{"formula": "Cs2NaCrF6", "sg": "R-3m", "xc": "r²SCAN+U", "mean on-site interatomic force constant (IFC) for Cs [N/m]": 41, "mean on-site interatomic force constant (IFC) for Na [N/m]": 64, "mean on-site interatomic force constant (IFC) for Cr [N/m]": 456, "mean on-site interatomic force constant (IFC) for F [N/m]": 103}
{"formula": "VFe4AlSi2", "sg": "R-3m", "xc": "r²SCAN", "mean on-site interatomic force constant (IFC) for V [N/m]": 262, "mean on-site interatomic force constant (IFC) for Fe [N/m]": 275, "mean on-site interatomic force constant (IFC) for Al [N/m]": 222, "mean on-site interatomic force constant (IFC) for Si [N/m]": 210}